Simulation summary

Compound  Symmetry  Method  Result  experiment
Cu3Zn2Al2  R-3m  r²SCAN  real part of the dielectric function at 633 nm -4.0; optical dielectric constant (imaginary part, 633 nm) 9.4  -
PdZnF₄  I4̄, no. 82  r²SCAN  linear pressure coefficient of Eg -122 meV/GPa; calculated band-gap deformation potential dE_g/d ln V 3.16 eV; calculated derivative of the smallest direct gap with respect to ln V 3.23 eV; bulk modulus 25.8 GPa  -
KEuPS4  P21/m  r2SCAN+rVV10 shifted to the HSE06 gap  calculated excess of the optical onset over the energy gap 0.17 eV; threshold energy for direct absorption of 10 per micrometer 2.77 eV; α at 589 nm (direct transitions only) 0.00 per μm; theoretical maximum power conversion efficiency of a 0.5 μm thick solar cell from direct absorption 15.4 %  -
Ag4GeTe4  Cmcm  r2SCAN+rVV10  partial DOS of Ag 4d states at EF per eV and Ag atom 0.018; partial DOS of Ge 4s states at EF per eV and Ge atom 0.016; partial DOS of Ge 4p states at EF per eV and Ge atom 0.009; partial DOS of Te 5s states at EF per eV and Te atom 0.002; partial DOS of Te 5p states at EF per eV and Te atom 0.089  -
Sn₂AgGeTe₄  P2/m, no. 10  r2SCAN+rVV10  ΔEf -0.17 eV atom⁻¹  -
GaGdBa₂S₅  P1̄, no. 2  r2SCAN+rVV10  distance to the convex hull 0.0 meV per atom; cohesive energy per atom 5.09 eV atom⁻¹; mass per unit volume 4.64 g/cm³  -
SnMnS₃  Pnma, no. 62  r2SCAN+rVV10  electronic density of states N(EF) with SO coupling 0.19 per eV per atom  -
double perovskite BiNdSr₂O₆  -  r²SCAN  dimensionless Fröhlich coupling strength for electrons 2.26; stabilisation energy of the electron polaron 123 meV; conduction-band polaron mass 0.85 m₀; average LO phonon energy 53 meV  -
Co₅FeMn₆  Immm, no. 71  GGA-PBEsol  length of lattice vector a 3.965 angstrom; unit-cell edge length b 5.603 angstrom; cell parameter along the c axis 11.90 angstrom; mass per unit volume 8.547 g/cm³; mean NN distance 2.422 angstrom; smallest interatomic separation 2.418 angstrom  -
Mo₄Bi₂SrO₁₆  C2/c, no. 15  r²SCAN  electric field gradient Vzz at Sr -7.52 ×10²¹ V/m²; EFG asymmetry parameter η at the Sr site 0.37; magnitude of the Sr quadrupole coupling constant 55.5 MHz; highest NQR transition frequency for Sr 9.14 MHz; electric field gradient Vzz at Bi -8.77 ×10²¹ V/m²; EFG asymmetry parameter η at the Bi site 0.49  -
cubic LiCl (100)/tetragonal CaMoO₄ (001) heterointerface  -  r2SCAN+rVV10 with HSE06 band edges  VBO (LiCl − CaMoO₄) 0.634 eV; CBO (LiCl − CaMoO₄) 3.71 eV  -
hexagonal WO₃  P6₃/mcm, no. 193  r²SCAN  avg. Bader vol. (W) 8.9 Å³; avg. Bader vol. (O) 14.7 Å³  -
RbBe₂BO₃F₂  R3̄c, no. 167  r²SCAN  distance to the convex hull 0.0 meV per atom; cohesive energy per atom 5.80 eV atom⁻¹; mass per unit volume 2.95 g/cm³  -
LuMg2MnH8  P-3m1  HSE  calculated energy gap 2.47 eV  -
zinc-blende BeSe  F4̄3m, no. 216  r²SCAN  bulk modulus 80 GPa  bulk modulus 92.2 GPa
SiN₂H₆F₄  P2₁/c, no. 14  r2SCAN+rVV10  ΔEf -1.67 eV atom⁻¹  -